We ran r2SCAN on orthorhombic SrCuO₂ and found that its unit cell volume is 215.7 Å³ and its number of formula units Z is 4.